Calculated properties

crystal  symmetry  expt.  functional  result
tetragonal Nb4MoSi2P  I4/mcm, #140  -  r²SCAN  shear elastic modulus 114 GPa; Young's modulus of elasticity 291 GPa
tetragonal SmCrO4 (samarium chromate(V))  I41/amd, #141  -  r²SCAN  shear elastic modulus 46 GPa; Young's modulus of elasticity 123 GPa
tetragonal LaYAuZn  P4mm, #99  -  r²SCAN  shear elastic modulus 28.1 GPa; Young's modulus of elasticity 74.0 GPa; Poisson's ratio σ 0.32; ρ 8.25 g/cm^3; incompressibility K 67.9 GPa; universal anisotropy 0.20
Ti4CrFe3  P4/mmm  -  r²SCAN  shear elastic modulus 100 GPa; Young's modulus of elasticity 253 GPa; Poisson's ratio σ 0.26; ρ 6.51 g/cm^3; incompressibility K 178 GPa; universal anisotropy 0.25
orthorhombic Cd2ZnTe2S  Cmc21, #36  -  r2SCAN+rVV10  shear elastic modulus 18 GPa; Young's modulus of elasticity 48 GPa
Fe3(SO4)2(OH)5·2H2O  P1  (H3O)Fe3(SO4)2(OH)6 (hydronium jarosite, R-3m): density 3.01 g/cm³  r2SCAN+U+rVV10  shear elastic modulus 37.2 GPa; Young's modulus of elasticity 89.1 GPa; Poisson's ratio σ 0.20; ρ 3.04 g/cm^3; incompressibility K 42.9 GPa; universal anisotropy 0.83
Ba2FeSnO6  P4/mmm  -  r2SCAN+U  shear elastic modulus 97.0 GPa; Young's modulus of elasticity 240 GPa; Poisson's ratio σ 0.24; ρ 6.81 g/cm^3; incompressibility K 153 GPa; universal anisotropy 0.05
PdGeTe4  P2/m  -  r2SCAN+rVV10  shear elastic modulus 27.7 GPa; Young's modulus of elasticity 72.7 GPa; Poisson's ratio σ 0.31; ρ 7.47 g/cm^3; incompressibility K 64.8 GPa; universal anisotropy 1.3